First-principles data

crystal & symmetry & case & functional & acceptor transition level relative to the valence band maximum [eV] & ionisation energy of the defect's deepest level with respect to the closer band edge [eV] \\
\hline
Sc3RhO6 & R-3 & F interstitial (F_i) & r²SCAN, against HSE06's band edges & 0.81 & 0.81 \\